First-principles data

Calculations on AuCo4Ta in F-43m with DFT-r2SCAN yield a calculated band gap with SOC of 0.00 eV.
Calculations on MgY3La4 in P4/mmm with DFT-r2SCAN yield an imaginary part of the interband dielectric function at 0.5 eV of 57, an imaginary part of the interband dielectric function at 0.75 eV of 41, an imaginary part of the interband dielectric function at 1 eV of 37, an imaginary part of the interband dielectric function at 1.25 eV of 34, an imaginary part of the interband dielectric function at 1.5 eV of 27 and an imaginary part of the interband dielectric function at 2 eV of 19.
With DFT-HSE06, we obtain for ZrAs8O18 in C2/c a calculated band gap of 4.92 eV.
Calculations on AgCm3SnS7 in P63 with DFT-r2SCAN yield a Sn 5s-band center vs. VBM (occupied states) of -8.43 eV, a number of 5p electrons per tin atom in filled states of 1.9, a number of 3p electrons per sulfur atom in filled states of 4.6 and a S 3p-band center vs. VBM (occupied states) of -2.36 eV.
With r2SCAN+rVV10, we obtain for Sb3NS3 in P63/m a d_NN(Sb–N) of 2.04 Å and a d_NN(Sb–S) of 2.58 Å.
Calculations on a thin film exposing the (001) face of Cr2TeO6 (≈9 Å thick, O → Se substitution at the outermost O sites) with HSE12s (remark: doubtful: this k-mesh is coarse for a metal) yield an electron work function of 4.84 eV.
Calculations on BaPbNiF6 in P3 with DFT-HSE06 yield a calculated band gap of 6.07 eV.
With a dielectric-dependent hybrid + spin-orbit coupling, we obtain for the junction between β-AlIn0.25Ga0.75O3 and β-(Al0.375Ga0.625)2O3 on a (010) β-Ga2O3 substrate a conduction band offset (β-(Al0.375Ga0.625)2O3 relative to β-AlIn0.25Ga0.75O3) of 0.142 eV, a calculated energy gap of β-AlIn0.25Ga0.75O3 of 5.733 eV and a calculated energy gap of β-(Al0.375Ga0.625)2O3 of 5.781 eV.
Calculations on Sr2BiBr in R-3m with r2SCAN+rVV10 yield an effective mass of holes in the a–b plane of 1.1 m₀ and a m*_h,∥c of 2.1 m₀.
Calculations on CoCuS2 in P21/m with DFT-r2SCAN yield an electron effective mass for density of states calculations of 1.7 m₀, a CB effective density of states at 300 K of 5.6e+19 cm⁻³, a ΔE to next CB of 0.32 eV, a hole eff. mass of 1.4 m₀, a hole density-of-states effective mass of 2.3 m₀ and a hole effective density of states (Nv) at 300 K of 8.6e+19 cm⁻³.
Calculations on ZnN2H6Se4 in P21 with r2SCAN + spin-orbit coupling (remark: The undoped crystal's own electrons and holes change the coefficient by 10 μV/K or more up to 10¹⁸ per cm³ at 900 K, and the second set's often at heavier doping and lower temperature too. Those values hang on the gap, and on giving electrons and holes the same relaxation time. r2SCAN usually makes a gap too narrow. HSE06 gives these bands a gap of 1.80 eV) yield a S_undoped(600 K) with DOS scattering of -960 μV/K and a S_undoped(900 K) with DOS scattering of -702 μV/K.
Calculations on TlIn2PuI6 in R3 with r2SCAN+U yield a cell volume per atom of 47.8 Å³/atom.
Calculations on LiGaCl4 in I-4 (at 1 GPa) with TASK yield a calculated band gap of 6.59 eV.
With DFT-r2SCAN, we obtain for Pt4La3Ge2 in C2/m a shear modulus of 27.1 GPa, a Young's modulus of 75.0 GPa, a negative ratio of transverse to axial strain of 0.38, a crystal density of 10.8 g cm⁻³, a bulk modulus of elasticity of 102 GPa and an elastic anisotropy index Aᵁ of 0.53.
Calculations on MgCa3Se4 in P4/mmm with r2SCAN+rVV10 yield a CBM effective mass of 0.43 m₀.
With DFT-r2SCAN, we obtain for Al2FeMnCr2 in P4mm an electric field gradient (EFG) V_zz at manganese nuclei of 0.54 ×10²¹ V/m², an electric field gradient asymmetry η at the manganese nucleus of 0.22, an absolute value of the nuclear quadrupole coupling constant of manganese of 4.31 MHz, a frequency of the uppermost Mn NQR line of 1.28 MHz, an electric field gradient (EFG) V_zz at iron nuclei of -4.35 ×10²¹ V/m² and an electric field gradient asymmetry η at the iron nucleus of 0.95.
With DFT-r2SCAN, we obtain for Ir3Y3Si in C2/m an optical absorption per unit volume of a small spherical particle in water between 400 and 700 nm of 14 μm²/μm³ and an optical absorption per unit volume of a small spherical particle in water between 700 and 1350 nm of 4.3 μm²/μm³.
Calculations on a S self-interstitial in CuAu-ordered AlCuS2 with DD-RSH-CAM yield an E(+/0) - E_VBM of 0.29 eV, an E_CBM - E(+/0) of 3.22 eV, an E(0/-) - E_VBM of 2.25 eV, an E_CBM - E(0/-) of 1.26 eV, an E(-/2-) - E_VBM of 2.61 eV and an E_CBM - E(-/2-) of 0.90 eV.
With DFT-HSE06, we obtain for Al3AgAs2Se2 in P-4m2 a calculated band gap of 2.07 eV.
Calculations on CuAsSe2 in Cm with r2SCAN+rVV10 yield an occupied Se 4p band centre relative to E_F of -3.50 eV.
Calculations on rhombohedral Al4C3 in R-3m with r2SCAN+rVV10 yield a lattice thermal conductivity along the most conductive direction at 300 K (BTE, r2SCAN) of 29.50 W m⁻¹ K⁻¹.
With DFT-r2SCAN, we obtain for Co3KCs2Se6 in C2/m (+2.4% (100) biaxial strain) (remark: without LO-TO splitting) a maximum zone-center phonon frequency (no LO-TO splitting) of 264 1/cm.
With DFT-r2SCAN, we obtain for PtBaNa2H8 in P-3m1 a d_NN(Pt–H) of 1.64 Å, a d_NN(Na–H) of 2.17 Å and a d_NN(Ba–H) of 2.90 Å.
With DFT-r2SCAN, we obtain for La2MgRuO6 in R-3 a vibrational free energy F_vib at T = 50 K of 59 meV atom⁻¹, a vibrational free energy F_vib at T = 100 K of 57 meV atom⁻¹, a vibrational free energy F_vib at T = 200 K of 46 meV atom⁻¹, a vibrational free energy F_vib at T = 298 K of 27 meV atom⁻¹, a vibrational free energy F_vib at T = 600 K of -67 meV atom⁻¹ and a vibrational free energy F_vib at T = 1000 K of -250 meV atom⁻¹.
With r2SCAN with HSE06 band edges, we obtain for a Hf antisite on the Sc site in HfScCuSe4 in Imma (optimal growth conditions for forming the defect) (remark: further charges may be stable) a midgap formation energy of -0.03 eV.
Calculations on an O self-interstitial in alpha-Al2O3 in R-3c with DFT-HSE06 (remark: the host may rearrange around O_i(+2); another spin is within 0.1 eV) yield a net spin magnetic moment m_s at defect charge +2 of 2 μ_B.
With DFT-HSE06, we obtain for the (10-1) surface of CuIrF6 in P-1 (ending in half a plane of F over 2 F, CuIr, 2 F, 2 F, 2 F, CuIr, 2 F, 2 F, 2 F, CuIr, 2 F and 2 F, from the bulk band edges) an E_vac − E_CBM of 6.51 eV.
Calculations on Li5Cr3(PO4)4 in P1 with r2SCAN+U yield an E_f of -2.51 eV/atom.
Calculations on Nb substituting for V in V2W3N5 in P-6m2 (1 in 8) with r2SCAN+D3(BJ) (remark: doubtful: the cells may differ in a second way, such as a distortion that only some of them made, so their differences needn't come from the stated change) yield a density of states within about 0.4 eV of the Fermi energy of 0.352 states/eV per atom.
Calculations on IrNaK2F6 in Fm-3m with r2SCAN shifted to the HSE06 gap yield a direct optical absorption onset E_onset at 10 μm⁻¹ of 8.98 eV, a direct absorption coefficient at 589 nm of 0.00 per μm and an ideal solar cell efficiency η (thickness L = 0.5 μm, direct absorption) of 0.0 %.
Calculations on the (10-10) face of Al6Zn2Ni in P-62m (11.9 Å slab) with DFT-HSE06 yield a density of states within about 0.2 eV of the Fermi energy of 0.272 states/eV per atom.
Calculations on Np3NaRb4S8 in R-3m with r2SCAN+rVV10 yield an E_f of -1.77 eV/atom.